{"formula": "Ga3SSe2", "sg": "No. 156", "case": "(0001)-plane biaxial strain: +0.75%", "xc": "HSE06+D3", "remark": "doubtful: the cell may not be fully relaxed", "theoretical bandgap energy [eV]": 1.71}
{"formula": "B2Ba2MnO6", "sg": "No. 166", "xc": "hybrid DFT (HSE06)", "theoretical bandgap energy [eV]": 5.06}
{"formula": "Br6Mn2Pb", "sg": "No. 12", "xc": "DFT-LDA", "theoretical bandgap energy [eV]": 1.66}
{"formula": "CuO6Rh2", "sg": "No. 31", "xc": "hybrid DFT (HSE06)", "theoretical bandgap energy [eV]": 0.64}
{"formula": "AgBr5MnNa2", "sg": "No. 36", "xc": "r2SCAN+U+rVV10", "theoretical bandgap energy [eV]": 3.01}
{"formula": "NiO6PtSb", "sg": "No. 102", "xc": "hybrid DFT (HSE06)", "theoretical bandgap energy [eV]": 0.66}
{"formula": "Rb4H2IBr", "sg": "P2/m", "xc": "hybrid DFT (HSE06)", "theoretical bandgap energy [eV]": 4.30}
{"formula": "N4Ti3Zr", "sg": "No. 139", "xc": "HSEsol", "theoretical bandgap energy [eV]": 0.00}
{"formula": "Cl2Ga2O5Sr3", "sg": "No. 19", "xc": "hybrid DFT (HSE06)", "theoretical bandgap energy [eV]": 5.25}
{"formula": "C6N4", "sg": "No. 14", "case": "at 6 GPa", "xc": "HSE06+D3", "theoretical bandgap energy [eV]": 2.61}
{"formula": "Ir2MoTa", "sg": "No. 47", "xc": "hybrid DFT (HSE06)", "theoretical bandgap energy [eV]": 0.00}
{"formula": "C7H9NO2", "sg": "No. 2", "xc": "hybrid DFT (HSE06)", "theoretical bandgap energy [eV]": 4.77}
{"formula": "Al4IrNi2Ru", "sg": "No. 166", "xc": "DFT (r2SCAN)", "theoretical bandgap energy [eV]": 0.00}
{"formula": "Ga3O4", "sg": "No. 10", "xc": "DFT (r2SCAN)", "theoretical bandgap energy [eV]": 3.10}
{"formula": "Ba3NiO4", "sg": "No. 167", "case": "(0001)-plane biaxial strain: +1%", "xc": "hybrid DFT (HSE06)", "theoretical bandgap energy [eV]": 3.44}
{"formula": "Co6MgTi5", "sg": "No. 71", "xc": "DFT (r2SCAN)", "theoretical bandgap energy [eV]": 0.00}
{"formula": "HfN3Ti2", "sg": "No. 12", "xc": "DFT-LDA", "theoretical bandgap energy [eV]": 0.00}
{"formula": "AuLa2Pd3Sb4", "sg": "No. 115", "xc": "DFT (r2SCAN)", "theoretical bandgap energy [eV]": 0.00}
{"formula": "AlN4Sc3", "sg": "No. 221", "case": "(001) plane strained biaxially by +4.5%, remaining dimensions unchanged", "xc": "DFT (r2SCAN)", "theoretical bandgap energy [eV]": 0.83}
{"formula": "AuHfPt2 (110)", "sg": "No. 123", "case": "slab thickness = 9.7 Å", "xc": "hybrid DFT (HSE06)", "theoretical bandgap energy [eV]": 0.00}
{"formula": "HfTaW4", "sg": "No. 65", "xc": "optB86b-vdW", "theoretical bandgap energy [eV]": 0.00}
{"formula": "GeSn", "sg": "No. 53", "case": "under uniaxial strain of +2% in the [010] direction, other dimensions fixed", "xc": "DFT (PBEsol)", "theoretical bandgap energy [eV]": 0.00}
{"formula": "C20H16Br2", "sg": "No. 2", "xc": "r2SCAN+D3(BJ)+SOC", "theoretical bandgap energy [eV]": 3.27}
{"formula": "NbO8Ti2V", "sg": "No. 10", "case": "(001)-plane biaxial strain: +0.5%", "xc": "PBEsol+DMFT", "theoretical bandgap energy [eV]": 0.93}
{"formula": "PrCoC2", "sg": "Cc", "xc": "rMS-RPBEl", "theoretical bandgap energy [eV]": 0.00}
{"formula": "Bi3Cl10Te2", "sg": "No. 2", "xc": "r2SCAN+rVV10", "theoretical bandgap energy [eV]": 1.37}
{"formula": "BiCs3Sm2Te6", "sg": "No. 12", "xc": "hybrid DFT (HSE06)", "remark": "4f levels left out", "theoretical bandgap energy [eV]": 2.49}
{"formula": "Au2(Se6)(AsF6)2", "sg": "P-1", "xc": "hybrid DFT (HSE06)", "theoretical bandgap energy [eV]": 2.14}
{"formula": "AlNiTi2 (100)", "sg": "No. 139", "case": "slab thickness = 10.3 Å", "xc": "hybrid DFT (HSE06)", "theoretical bandgap energy [eV]": 0.00}
{"formula": "As2Bi2La6PSb", "sg": "No. 12", "xc": "DFT (r2SCAN)", "theoretical bandgap energy [eV]": 0.00}
{"formula": "In4SSe5", "sg": "No. 12", "xc": "hybrid DFT (HSE06)", "theoretical bandgap energy [eV]": 0.30}
{"formula": "NiPtTe10", "sg": "No. 12", "case": "(001)-plane biaxial strain: +1%", "xc": "hybrid DFT (HSE06)", "theoretical bandgap energy [eV]": 0.00}